Simulation summary

## Pr3Pt3Sb4 (praseodymium platinum antimonide) (No. 220)
r²SCAN results
density of states at the Fermi energy including spin-orbit interaction: 0.50 per eV per atom